formula	space group	functional	remark	magnetic moment [μB/formula unit]
CrLi$_{2}$O$_{4}$Sr	I$\bar{4}$2m	OFR2	other calculations of this phase find no net moment	2.0
Ag2BaGeSe4	I222	r2SCAN+rVV10	-	0.00